{"compound": "apatite-type Ba₂La₃Si₃O₁₂F", "system": "(0001) surface, top layer a half-occupied layer of Ba, then 3 O, La₃Si₃O₆F, 3 O, 2 Ba and 3 O", "method": "DFT (r2SCAN)", "position of filled surface states above the valence band edge [eV]": 0.18, "tensile surface stress τ averaged over in-plane directions [N/m]": 0.3}